Computed values

Crystal	Space group	Functional	Formation energy [eV per atom]
SrZnHgAl2	Cmcm	r²SCAN	-0.36
BaMgAuSi2	I-4m2	r2SCAN+rVV10	-0.50